* Ag2AuMg3Pd6 (space group C2/m, monoclinic): r²SCAN shortest Ag nearest-neighbour distance 2.758 Å, first-shell Ag bond distance (max.) 2.954 Å